DFT results

At the r²SCAN+rVV10 level, C20H34N4O18U2 [P-1, no. 2] shows a V_zz at the U nucleus of 107 ×10²¹ V/m² and an EFG asymmetry parameter η at the U site of 0.16.

According to r²SCAN+rVV10, a-Se0.72As0.28 (remark: a learned potential made the glass; this method failed its lab check; its conductivities tend to be low) has a thermal conductivity at room temperature from Allen-Feldman theory of 0.141 W/mK and an α(300 K) of 0.107 mm²/s.

At the DFT (r2SCAN) level, the (110) surface of Mn3Ni24Sn5 [Pm-3m] shows a surface energy of 1.96 J m-2.

At the DFT (r2SCAN) level, K6AuH2F3 [C2/m] shows a closest K–F contact distance of 2.61 angstrom, a closest K–H contact distance of 2.82 angstrom and a closest K–Au contact distance of 3.09 angstrom.

At the DFT (r2SCAN) level, Ag3AsS4 [I-42m, no. 121] shows a Frohlich constant for electrons of 0.288, an electron polaron binding energy E_p of 7.7 meV, an electron polaron effective mass of 0.17 m0 and a mean LO phonon frequency ω_LO of 27 meV.

At the DFT (r2SCAN) level, MnCo3Al2 [P4/mmm] shows a mean Mn on-site force constant of 201 N/m, a mean Co on-site force constant of 183 N/m and a mean Al on-site force constant of 175 N/m.

According to DFT (r2SCAN), LaRh2Bi [Pnma, no. 62] has a plasma frequency of 2.91 eV, an rms Fermi velocity ⟨v_F²⟩^(1/2) of 2.96 ×10⁵ m/s, a λ × ρ_0 of 18.4 ×10⁻¹⁶ Ω m², a lowest plasma frequency ω_p of 2.47 eV, a ħω_p (max) of 3.47 eV and a ρλ product along the best axis of 12.7 ×10⁻¹⁶ Ω m².

At the DFT (r2SCAN) level, Fe2Co3 [I4/mmm, no. 139] shows a shear modulus of 121 GPa, a Young modulus of 303 GPa, a Poisson's ratio (μ) of 0.25, a density ρ of 8.48 g/cm³, a bulk modulus of elasticity of 202 GPa and a universal anisotropy index A^U of 0.44.